Boltzmann equation in the hybrid HSE06 run on CuAu-ordered GaAlAs2 (P-4m2) finished: share of the lattice thermal conductivity that is tunnelling between modes at 300 K by the Boltzmann equation in HSE06 = 0.00 %, ratio of the best direction's lattice thermal conductivity to the worst's at 300 K by the Boltzmann equation in HSE06 = 1.15, lattice thermal conductivity in its worst direction at 300 K by the Boltzmann equation in HSE06 = 39.25 W/(m K), mean width of the phonons, as a share of their frequency, at 300 K by the Boltzmann equation in HSE06 = 0.30 %, mean lattice thermal conductivity at 300 K by the Boltzmann equation in HSE06 = 43.07 W/(m K), mean lattice thermal conductivity in HSE06 at 300 K in grains of 20 nm = 6.23 W/(m K) [lab value: Al0.5Ga0.5As (alloy, F-43m): thermal conductivity = 11 W/(m K) (alloy)]
Boltzmann equation in the hybrid HSE06 run on palladium chromium fluoride PdCrF6 (P-1) finished: share of the lattice thermal conductivity that is tunnelling between modes at 300 K by the Boltzmann equation in HSE06 = 3.54 %, mean width of the phonons, as a share of their frequency, at 300 K by the Boltzmann equation in HSE06 = 2.41 %
Boltzmann equation in the hybrid HSE06 run on cesium neodymium niobium oxide CsNdNb2O7 (Pmc2_1) finished: share of the lattice thermal conductivity that is tunnelling between modes at 300 K by the Boltzmann equation in HSE06 = 16.62 %, ratio of the best direction's lattice thermal conductivity to the worst's at 300 K by the Boltzmann equation in HSE06 = 3.92, lattice thermal conductivity in its worst direction at 300 K by the Boltzmann equation in HSE06 = 0.83 W/(m K), mean width of the phonons, as a share of their frequency, at 300 K by the Boltzmann equation in HSE06 = 3.09 %, mean lattice thermal conductivity in HSE06 at 300 K = 2.35 W/(m K)
Boltzmann equation in the hybrid HSE06 run on yttrium tantalum oxide Y3TaO7 (C222_1) finished: share of the lattice thermal conductivity that is tunnelling between modes at 300 K by the Boltzmann equation in HSE06 = 22.43 %, ratio of the lattice thermal conductivity in HSE06 at 300 K in the best direction to that in the worst = 1.5, lattice thermal conductivity in HSE06 at 300 K in the worst direction = 2.46 W/(m K), mean width of the phonons, as a share of their frequency, in HSE06 at 300 K = 3.7 %, mean lattice thermal conductivity at 300 K by the Boltzmann equation in HSE06 = 2.88 W/(m K)
Boltzmann equation in the hybrid HSE06 run on double perovskite SnMgLa2O6 finished: share of the lattice thermal conductivity that is tunnelling between modes at 300 K by the Boltzmann equation in HSE06 = 8.89 %, ratio of the best direction's lattice thermal conductivity to the worst's at 300 K by the Boltzmann equation in HSE06 = 1.23, lattice thermal conductivity in HSE06 at 300 K in the worst direction = 4.01 W/(m K), mean width of the phonons, as a share of their frequency, at 300 K by the Boltzmann equation in HSE06 = 2.64 %, mean lattice thermal conductivity at 300 K by the Boltzmann equation in HSE06 = 4.50 W/(m K)
Boltzmann equation in the hybrid HSE06 run on forsterite (dimagnesium silicate) (Pnma) finished: share of the lattice thermal conductivity that is tunnelling between modes at 300 K by the Boltzmann equation in HSE06 = 5.66 %, ratio of the best direction's lattice thermal conductivity to the worst's at 300 K by the Boltzmann equation in HSE06 = 2.17, lattice thermal conductivity in HSE06 at 300 K in the worst direction = 5.60 W/(m K), mean width of the phonons, as a share of their frequency, at 300 K by the Boltzmann equation in HSE06 = 1.36 %, mean lattice thermal conductivity at 300 K by the Boltzmann equation in HSE06 = 9.47 W/(m K) [lab value: thermal conductivity = 0.034 W/(cm K) (ceramic, 298 K, sintered, bulk density 2.8 g/cm3)]